Calculated properties

Q: What does r²SCAN+U give for VOF in C2?
A: The effective density of states for holes at room temperature is 4.6e+20 per cm³, the VB1–VB2 splitting in the spin channel of the VBM is 0.10 eV and the energy separation between the spin-up and spin-down valence-band maxima is 2.32 eV.

Task: estimate the r²SCAN+U result for Mo2O7Sm2 in I41/a.
Answer: effective density of states for holes at room temperature 1.8e+20 per cm³, VB1–VB2 splitting in the spin channel of the VBM 0.04 eV and energy separation between the spin-up and spin-down valence-band maxima 2.06 eV